Calculated properties

crystal	symmetry	method	result
monoclinic BiRh2Fe2Ba2As3	C2	DFT (PBEsol)	cell volume V 424.2 Å³; number of formula units Z 2; volume per atom 21.21 Å³
monoclinic AgSeO3	P21/m	DFT (r2SCAN)	cell volume V 249.0 Å³; number of formula units Z 4; volume per atom 12.45 Å³
monoclinic AlGa3NAs3	Cm	DFT (LDA)	cell volume V 302.9 Å³; number of formula units Z 2; volume per atom 18.93 Å³
monoclinic InAlPtBa	Cm	SG4	cell volume V 207.8 Å³; number of atoms in the cell 8